DFT results

Formula & Space group & Theory & Remark & Energy of formation [eV/atom] \\
\hline
Ra2PrInTe5 & Cmc21 & r²SCAN+rVV10 & - & -1.53 \\
Ag(NH$_{3}$)CN & Pbcm, no. 57 & r²SCAN+rVV10 & - & -0.05 \\
lanthanum rhodium antimonide (La$_{3}$Rh$_{2}$Sb$_{3}$) & R$\bar{3}$m, no. 166 & r²SCAN & - & -1.17 \\
ZnTa2O6 & C2 & AM05 & doubtful: it includes the strain energy of another functional's geometry & -2.43 \\
intermetallic Ca$_{3}$Ag$_{2}$In & Cmmm, no. 65 & r²SCAN & - & -0.38 \\
intermetallic Y$_{4}$Rh$_{3}$Cu & P4/mmm, no. 123 & r²SCAN & - & -0.71 \\
intermetallic TiNbAl$_{2}$ & I4/mmm, no. 139 & PBEsol & - & -0.38 \\
HfAu & P4/nmm & LDA & - & -0.59 \\